Simulation summary

r²SCAN predicts that CuAu2Sn4 (R-3m, rhombohedral) has a unit-cell volume (hexagonal axes) of 476.3 Å³ and a number of atoms in the cell of 21.
r²SCAN+D4 gives lutetium molybdate (P-4, tetragonal) a unit cell volume of 216.9 Å³ and a number of formula units Z of 1.
PBEsol gives Ti2VH7 (Cmcm, orthorhombic) a unit cell volume (Z = 4) of 243.2 Å³.
vdW-DF-cx predicts that gallium(II) iodide (C2/m, monoclinic) has a cell volume of 482.9 Å³ and a number of atoms in the cell of 12.
PET-OMat-S (machine-learned potential) predicts that Hf2CuIn (P4/mmm, tetragonal) has a volume of the unit cell of 76.78 Å³, a number of atoms in the cell of 4 and a volume per atom of 19.19 Å³.
SCAN+rVV10 gives Sn2GeSi5 (Cmm2, orthorhombic) a unit cell volume of 374.4 Å³, a number of formula units Z of 2 and a volume per atom of 23.40 Å³.
PBEsol predicts that Ga3PAs2 (Imm2, orthorhombic) has a unit cell volume (12 atoms) of 261.2 Å³ and a volume per atom of 21.77 Å³.
PET-OMat-S (machine-learned potential) gives Ni2TlS2 (I4/mmm, tetragonal) a unit cell volume (10 atoms) of 186.0 Å³ and a volume per atom of 18.60 Å³.
HSE06 predicts that SrSn3O4 (P-62c, hexagonal) has a volume of the unit cell (16 atoms) of 291.7 Å³.
r²SCAN predicts that rubidium (I4/mmm, tetragonal) has a volume of the conventional unit cell of 189.1 Å³, a number of atoms in the cell of 2 and a volume per atom of 94.55 Å³.
r²SCAN predicts that SrCuRuO5 (C2/c, monoclinic) has a cell volume V of 403.2 Å³ and a number of formula units Z of 4.
PET-OMat-S (machine-learned potential) predicts that KYSe2 (C2/m, monoclinic) has a unit cell volume (Z = 2) of 239.8 Å³ and a volume per atom of 29.97 Å³.
r²SCAN gives InTiSe2 (R3m, rhombohedral) a unit cell volume (hexagonal axes) of 280.8 Å³ and a number of atoms in the cell of 12.
LDA predicts that Na2CdGe2S6 (Cc, monoclinic) has a volume of the conventional unit cell (44 atoms) of 995.7 Å³.
r²SCAN gives GaSiO2(BO3) (P2_1/c, monoclinic) a unit cell volume of 369.0 Å³, a number of formula units Z of 4 and a volume per atom of 11.53 Å³.
r²SCANh predicts that Cu16Cd8GeSi8Te7S24 (Cm, monoclinic) has a conventional cell volume of 2687 Å³ and a number of formula units Z of 2.